| Formula | Symmetry | System | Method | Remark | Result |
|---|---|---|---|---|---|
| Ga<sub>5</sub>PAs<sub>3</sub>Sb | #44 | - | PET-OMAD-S (machine-learned potential) | - | elastic Debye temperature 305.0 K |
| KTlS (potassium thallium sulfide) | #11 | - | r²SCAN+rVV10 | - | energy above hull 0.0 meV/atom; cohesive energy 3.00 eV/atom; density 4.97 g/cm³; formation energy with spin-orbit coupling -0.850 eV/atom |
| CsCl-type InPd | - | +2.25% uniaxial strain along [111], other dimensions held | DFT-r2SCAN | - | lowest optical phonon at the zone centre (negative if imaginary) 118.0 cm⁻¹ |
| ZrNbFe2Ru2Sn2 | P-4m2 | (001) surface | r²SCAN+rVV10 | - | surface energy 2.22 J/m² |
| Mg-Hf-Zr compound MgHf<sub>4</sub>Zr<sub>5</sub> | #123 | - | DFT-r2SCAN | - | mean Bader basin volume (Mg) 11.9 Å³; mean Bader basin volume (Hf) 24.3 Å³; mean Bader basin volume (Zr) 24.1 Å³ |
| Ca<sub>2</sub>MnIr<sub>4</sub>Ge<sub>3</sub> (calcium manganese iridium germanide) | #115 | - | DFT-r2SCAN | - | elastic constant (C11) 211 GPa; elastic constant (C12) 96.8 GPa; elastic constant (C13) 121 GPa; elastic constant (C33) 209 GPa; elastic constant (C44) 46.8 GPa; elastic constant (C66) 66.5 GPa |
| La<sub>2</sub>IrTe (lanthanum iridium telluride) | #166 | - | r²SCAN+rVV10 | - | resistivity times mean free path along worst axis 21.0 ×10⁻¹⁶ Ω m² |
| film of HoRh(110) on tetragonal YSi<sub>2</sub>(001) | - | - | r²SCAN+rVV10 | - | work of separation 2.60 J/m²; shortest distance across 2.28 Å; contact potential -0.70 eV |
| Sb<sub>2</sub>CNH<sub>3</sub>F<sub>14</sub> | #11 | - | r²SCAN+rVV10 | - | mean electron mass 1.10 electron masses |
| MnNiIr2 | P4/mmm | - | DFT-r2SCAN | - | states at the Fermi level per eV per atom of its element (Mn 3d) 0.36; states at the Fermi level per eV per atom of its element (Ni 3d) 0.67; states at the Fermi level per eV per atom of its element (Ir 5d) 0.85 |
| TiSn<sub>7</sub>O<sub>16</sub> (titanium tin oxide) | #71 | Mg<sub>i</sub> center | r²SCAN, against HSE06's band edges | - | defect's deepest level, from the nearer band edge 0.64 eV |
| Sr2Mn2OSe2F2 | I4/mmm | at 12 GPa | DFT-PBEsol | doubtful | density of states within about 0.2 eV of the Fermi level 0.423 states/eV per atom |
| Pb2P2Se6 | P21/c | - | the Bethe-Salpeter equation for an X-ray absorption spectrum (on r²SCAN's bands) | - | cross-section at the first peak of the P K edge by the Bethe-Salpeter equation 0.73 Mb |
| K<sub>4</sub>IrH<sub>6</sub> (potassium iridium hydride) | #229 | - | DFT-r2SCAN | - | field gradient's asymmetry (H) 0.00; quadrupole coupling size (H) 0.078 MHz; highest NQR line (H) 0.059 MHz |
| W<sub>2</sub>Se<sub>3</sub>Te | #6 | 2D sheet, 1 layer | HSE12s | - | computed band gap 0.31 eV |
| a-Zr<sub>16.67</sub>Si<sub>16.67</sub>O<sub>66.67</sub> (at.%) | - | electrons trapped by the film itself, mean over sites | DFT-HSE06 | this method failed its lab check; a learned potential made the glass | effective correlation energy U (charge -1) 0.18 eV |